First-principles data

SmYO$_{2}$Br$_{2}$ (Imma, no. 74) by rVV10 → volume of the conventional unit cell (Z = 4) 499.5 Å³
Ba2ZnSbBi (Cmc21) by PET-OMat-S (machine-learned potential) → volume of the conventional unit cell (20 atoms) 768.9 Å³
Mn7Ni (I4/mmm) by GGA-PBEsol (remark: not the ground state; doubtful) → volume of the conventional unit cell 165.0 Å³, number of atoms in the cell 16, volume per atom 10.31 Å³
Ti$_{2}$TaLi (P4/mmm, no. 123) by GGA-PBEsol → volume of the conventional unit cell (Z = 1) 70.35 Å³
Hf$_{2}$Bi (C2/m, no. 12) by r²SCAN+rVV10 → volume of the conventional unit cell 592.8 Å³, number of atoms in the cell 24
beta1-Ni$_{3}$Si by SCAN → volume of the conventional unit cell (4 atoms) 41.04 Å³, volume per atom 10.26 Å³
Au$_{2}$CuGa (Fm$\bar{3}$m, no. 225) by r²SCAN → volume of the conventional unit cell (Z = 4) 246.2 Å³, volume per atom 15.39 Å³
Th$_{2}$BiN$_{2}$ (I4/mmm, no. 139) by GGA-PBEsol → volume of the conventional unit cell 225.7 Å³, number of atoms in the cell 10
BaLuLiTe$_{3}$ (P2$_{1}$/m, no. 11) by GGA-PBEsol → volume of the conventional unit cell (Z = 2) 380.5 Å³
B5P2AsBi2 (P1) by r²SCAN → volume of the conventional unit cell 150.8 Å³, number of atoms in the cell 10
BaY$_{2}$O$_{4}$ (Pnma, no. 62) by SCAN → volume of the conventional unit cell (28 atoms) 434.0 Å³
MnFe5Ni4 (Pmmm) by r²SCAN (remark: doubtful) → volume of the conventional unit cell (Z = 1) 115.8 Å³
PtNiGeSi (P21/m) by MACE-MPA-0 (machine-learned potential) → volume of the conventional unit cell 116.5 Å³, number of formula units Z 2
BaMgPb (P4/nmm, no. 129) by SCAN → volume of the conventional unit cell 204.3 Å³, number of formula units Z 2
Ge$_{7}$STe$_{6}$ (R$\bar{3}$m, no. 166) by MACE-MPA-0 (machine-learned potential) → volume of the conventional unit cell (hexagonal axes, 42 atoms) 1094 Å³
Ti7Co6 (R-3m) by GGA-PBEsol → volume of the conventional unit cell (hexagonal axes, 39 atoms) 503.4 Å³
orthorhombic Bi$_{2}$SiO$_{5}$ (Cmc2$_{1}$, no. 36) by r²SCAN-L → volume of the conventional unit cell (Z = 4) 447.2 Å³, volume per atom 13.98 Å³
Ag$_{2}$PdF$_{3}$Br (Amm2, no. 38) by OFR2 → volume of the conventional unit cell 241.7 Å³, number of formula units Z 2, volume per atom 17.27 Å³
PbSc$_{2}$S$_{4}$ (Pnma, no. 62) by r²SCAN → volume of the conventional unit cell (28 atoms) 607.3 Å³
CsCl-type CsAu by GGA-PBEsol → volume of the conventional unit cell 72.06 Å³, number of formula units Z 1, volume per atom 36.03 Å³
Na$_{2}$CoFeO$_{4}$ (P$\bar{3}$m1, no. 164) by GGA-PBE → volume of the conventional unit cell 82.55 Å³, number of atoms in the cell 8, volume per atom 10.32 Å³
In$_{2}$ZnZrN$_{4}$ (Pm, no. 6) by GGA-PBEsol → volume of the conventional unit cell (8 atoms) 116.0 Å³
Co2MnO3 (Imm2) by r²SCAN+U → volume of the conventional unit cell (Z = 2) 147.2 Å³
Al2PAs (R3m) by SevenNet-l3i5 (machine-learned potential) → volume of the conventional unit cell (hexagonal axes) 264.1 Å³, number of formula units Z 3, volume per atom 22.01 Å³